Simulation summary

SevenNet-0 (machine-learned potential) run on FeCo [C2/m, No. 12] finished: unit-cell volume = 183.3 Å³, number of formula units Z = 8
PET-OMAD-S+D3(BJ) (machine-learned potential) run on ordered In0.5Ga0.5P0.5Sb0.5 [Cm, No. 8] finished: unit-cell volume (16 atoms) = 413.6 Å³
r²SCAN+U run on Cu2La2O5 [Pbam, No. 55] finished: unit-cell volume = 456.1 Å³, number of atoms in the cell = 36
DFT (r2SCAN) run on Zn9Ni4Y11 [Cmmm, No. 65] finished: unit-cell volume (48 atoms) = 1004 Å³
DFT (r2SCAN) run on TiLuO3Cl [C2/m, No. 12] finished: unit-cell volume (24 atoms) = 347.5 Å³
PET-MAD-S 1.6 (machine-learned potential) run on Ga2AlP2As [Cm] finished: unit-cell volume = 253.8 Å³, number of formula units Z = 2
DFT (PBEsol) run on beta-cristobalite silica [I-42d, No. 122] finished: unit-cell volume (Z = 4) = 181.5 Å³
PBE+D3(BJ) run on vanadium tetrafluoride [P21/c, No. 14] finished: unit-cell volume (Z = 2) = 130.9 Å³, volume per atom = 13.09 Å³
DFT (r2SCAN) run on Cd2CaKF8 [Pmmm, No. 47] finished: unit-cell volume (Z = 1) = 172.2 Å³
DFT (PBEsol) run on Cd4STe3 [Pm] finished: unit-cell volume = 252.5 Å³, number of formula units Z = 1
DFT (LDA) run on Zr6GaN3 [P21/m, No. 11] finished: unit-cell volume (Z = 2) = 305.0 Å³
DFT (r2SCAN) run on GaIrNbLi [F-43m, No. 216] finished: unit-cell volume (Z = 4) = 229.9 Å³